Ca3SnTe4 (#121) by PET-OMAD-S (machine-learned potential) → unit cell volume 694.6 Å³, number of atoms in the cell 16
Ni2·H2O (#7) by r2SCAN+rVV10 → cell volume V 660.8 Å³, number of atoms in the cell 80
AlSiP (#156) by DFT (PBEsol) → unit cell volume 122.6 Å³, number of atoms in the cell 6, volume per atom 20.44 Å³
ZrNbC2 (#164) by MS1 → volume of the conventional unit cell (Z = 3) 144.7 Å³, volume per atom 12.06 Å³